Calculated properties

Compound, Space group, System, Functional, Remark, Result, measured
CuAg3Hg2Si2S8, "P1, no. 1", at 1 GPa, GW (G0W0 from r2SCAN), -, calculated band gap 1.36 eV, -
NiPtAu2Sn6, "P21/c, no. 14", -, r²SCAN, -, V/N 22.2 Å3/atom, -
Ba4B11O20F, "Cmc21, no. 36", -, r²SCAN, has imaginary modes; without LO-TO splitting, highest phonon wavenumber at q = 0 (without LO–TO splitting) 1453 1/cm, -
Nb3GaC, "Cmcm, no. 63", -, r²SCAN, "metallic, and in good metals electrons carry most of the heat", electronic contribution to the thermal conductivity at 300 K (Wiedemann–Franz law) 15 W/(m·K); Pugh's ductility index (B/G) 2.12; speed of sound (longitudinal) 6.50 km/s; shear wave velocity 3.50 km/s; vm 3.91 km/s; Debye temperature θD 473 K; minimum lattice contribution to the thermal conductivity 1.2 W/(m·K), -
KCO2N5, "P21/c, no. 14", -, r²SCAN, with a line 97% as strong at 130 cm⁻¹, phonon frequency ω of the strongest Raman-active mode with 120 < ω < 400 cm⁻¹ 142 1/cm, -
ZrS2, "R-3m, no. 166", -, r2SCANh, -, calculated band gap 1.64 eV, "ZrS2 (C6, P-3m1): band gap 1.68 eV (indirect)"
In2Ga4AsPSb4, Cm, -, PET-OMAD-S (machine-learned potential), -, VRH shear modulus G 22.80 GPa; Hill-averaged Young's modulus 59.21 GPa; VRH Poisson's ratio 0.298; empirically estimated Vickers hardness 3.443 GPa; isotropic aggregate VP 3.818 km/s; vt (polycrystal) 2.047 km/s, -
In4Se3S, R3m, at 2 GPa, PET-MAD-S 1.6+D3(BJ) (machine-learned potential), -, lowest optical-branch frequency at the BZ center (negative for an imaginary mode) 25.48 1/cm, -
V2PdPt, "P4/mmm, no. 123", -, r²SCAN, "The state that began with all its spins parallel has lost its moments, and lies 54 meV per spin above this order in r2SCAN, which is far less than parallel spins do in the model. So its spins don't follow the model, and none of these values can be relied on", Néel transition temperature 339 K; mean-field estimate of the ordering temperature 523 K; Curie–Weiss θ -1210 K; magnon bandwidth W 249 meV; fastest spin-wave speed 84 km/s, -
L12 CoNi3, Pm-3m, -, r²SCAN, -, principal component of the electric field gradient at the cobalt site 0.00 ×10²¹ V/m²; principal component of the electric field gradient at the nickel site 1.44 ×10²¹ V/m²; nickel electric field gradient (EFG) asymmetry parameter 0.00; magnitude of e²qQ/h at the Ni site 5.66 MHz; maximum nickel nuclear quadrupole resonance (NQR) frequency 2.83 MHz, -
tantalum pentoxide (100) (C2/c)/hafnium oxide (011) (Pbca) heterojunction, -, -, r2SCAN+rVV10 with HSE06 band edges, -, hole barrier from Ta2O5 into HfO2 -0.12 eV; electron barrier from HfO2 into Ta2O5 -1.44 eV, -
Fe2Ni5Rh, "Pbam, no. 55", -, r²SCAN, -, closest Fe–Ni contact distance 2.47 angstrom; shortest Ni–Ni distance 2.48 angstrom; closest Ni–Rh contact distance 2.54 angstrom, -
Hf3Pt4Bi2Sb2, "I-42m, no. 121", -, r2SCAN + SOC, "The undoped crystal's own electrons and holes change the coefficient by 10 μV/K or more up to 10¹⁸ per cm³ at 600 K and up to 10¹⁹ at 900 K, and the second set's often at heavier doping and lower temperature too. Those values, of which some even have their sign reversed, hang on the gap, and on giving electrons and holes the same relaxation time. HSE06 gives these bands a gap of 0.71 eV", intrinsic electrical conductivity in the a direction divided by the relaxation time at 300 K 8.2e-05 ×10¹⁸ per Ω m s; intrinsic electrical conductivity in the a direction divided by the relaxation time at 600 K 0.044 ×10¹⁸ per Ω m s; intrinsic electrical conductivity in the a direction divided by the relaxation time at 900 K 0.44 ×10¹⁸ per Ω m s; intrinsic electrical conductivity in the c direction divided by the relaxation time at 300 K 1.1e-05 ×10¹⁸ per Ω m s; intrinsic electrical conductivity in the c direction divided by the relaxation time at 600 K 0.0068 ×10¹⁸ per Ω m s; intrinsic electrical conductivity in the c direction divided by the relaxation time at 900 K 0.085 ×10¹⁸ per Ω m s, -
MgMoN2(0001) (P63/mmc)/rubidium bromide (100) (Fm-3m) junction, -, -, r2SCAN+rVV10, -, interfacial work of separation 0.428 J/m^2; minimum atom–atom distance between film and substrate 2.59 angstrom; interface dipole potential 2.31 eV, -
O45.45Si36.36N18.18 glass, -, Ge_Si, HSE06, this method missed its lab check in oxides; a learned potential made the glass; HSE06 spreads holes too much in silica, site-to-site standard deviation of the vertical transition level (-1 → 0) relative to the valence band maximum 0.96 eV; site-to-site standard deviation of the vertical transition level (-2 → -1) relative to the valence band maximum 0.77 eV, -
Ir2CrAl, "I4/mmm, no. 139", -, r2SCAN + SOC, -, MAE density 3.98 MJ/m³; E_MAE 1.4 meV per magnetic atom, -
Ag2CdGeTeSe3, Cm, electrons, r2SCAN + SOC, "The undoped crystal's own electrons and holes change the coefficient by 10 μV/K or more up to 10¹⁸ per cm³ at 600 K and up to 10¹⁹ at 900 K, and the second set's often at heavier doping and lower temperature too. Those values hang on the gap, and on giving electrons and holes the same relaxation time. r2SCAN usually makes a gap too narrow. HSE06 gives these bands a gap of 0.65 eV", thermopower S with 1e+18 carriers/cm³ at 300 K -159 μV/K; thermopower S with 1e+19 carriers/cm³ at 300 K -56 μV/K, -
Gd3Lu5O12, "P1, no. 1", -, r²SCAN, -, hole band mass in a direction inclined at 8° to [100] 3.6 m_0; effective hole mass 8° away from the [01−1] direction 5.8 m_0; effective hole mass 22° away from the [111] direction 6.3 m_0, -
BaCaBi2O4I2, "Amm2, no. 38", "(001) biaxial strain, ε = +3%", PBEsol, -, "lowest optical-branch frequency at the BZ center (negative for an imaginary mode) 38.68 1/cm; orientationally averaged electronic relative permittivity εr,∞ 5.182; long-wavelength index of refraction (isotropic average) 2.276", -
Fr4Be3O5, "C2/c, no. 15", -, r²SCAN, -, number of electrons in occupied 2p states per O atom 5.2; mean energy of the filled oxygen 2p states measured from the valence band edge -1.43 eV, -
(SiO2)0.763(MgO)0.206(P2O5)0.031 glass, -, -, r2SCAN+rVV10, a learned potential made the glass, density 2.366 g/cm^3; E 68.817 GPa; average number of nearest neighbors per cation 4.110; average bond length 1.705 angstrom; energy of formation -2.925 eV/atom, -
KScP2S6, Fdd2, -, r2SCAN+rVV10, -, closest P–S contact distance 2.02 angstrom; closest Sc–S contact distance 2.57 angstrom; closest K–S contact distance 3.12 angstrom, -
CuGeSe3, "P21/m, no. 11", -, r2SCAN+rVV10, -, interband contribution to ε2 at 3 eV 5.5; interband contribution to ε2 at 5 eV 7.6, -
Li2CoZnH6, P-3m1, -, r²SCAN, -, V/N 8.4 Å3/atom, -